Li₂NaAuO (#123) by vdW-DF3-opt2 => volume of the unit cell 72.69 Å³, number of formula units Z 1
tantalum(IV) oxide (TaO₂) (#166) by HSE06+D3(BJ) => volume of the unit cell (hexagonal axes) 215.7 Å³, number of atoms in the cell 18
PdAuIn₃ (#10) by MACE-MPA-0 (machine-learned potential) => volume of the unit cell (Z = 2) 218.7 Å³, volume per atom 21.87 Å³
orthorhombic antiperovskite Ca₃SiO (#62) by r²SCAN+rVV10 => volume of the unit cell 411.2 Å³, number of atoms in the cell 20
Sc₄ZrRh (#123) by PBEsol => volume of the unit cell 126.5 Å³, number of formula units Z 1
Hf₂ZrSnSe₈ (#156) by PET-OMat-S+D3(BJ) (machine-learned potential) => volume of the unit cell 296.4 Å³, number of atoms in the cell 12
Sc₄AlInN₆ (#6) by PBEsol => volume of the unit cell 131.4 Å³, number of atoms in the cell 12
Sc2CH2 (P-3m1) by r²SCAN+rVV10 => volume of the unit cell 53.54 Å³, number of formula units Z 1, volume per atom 10.71 Å³
Ag2Fe3O2F7 (P4/mmm) by r²SCAN+U => volume of the unit cell (Z = 1) 179.5 Å³
CNI (#160) by r²SCAN+D4 => volume of the unit cell (hexagonal axes, Z = 3) 233.0 Å³
Co2CrTe4 (P-42m) by r²SCAN+rVV10 (remark: not the ground state; doubtful) => volume of the unit cell (Z = 1) 178.1 Å³
BaAlNiGe₂ (#22) by r²SCAN (remark: doubtful: it relaxed to a cell whose proportions differ from the given one's by over 8%) => volume of the unit cell (Z = 4) 426.8 Å³, volume per atom 21.34 Å³
BaCa2 (P6/mmm) by r²SCAN => volume of the unit cell 153.1 Å³, number of formula units Z 1, volume per atom 51.02 Å³
A15 Mo₃Ga by r²SCAN => volume of the unit cell 120.9 Å³, number of atoms in the cell 8
Nb4CO3 (Pmmm) by SevenNet-0 (machine-learned potential) => volume of the unit cell 92.50 Å³, number of atoms in the cell 8
Sr2ZnSbP (P-6m2) by r²SCAN+rVV10 => volume of the unit cell (Z = 1) 140.7 Å³, volume per atom 28.13 Å³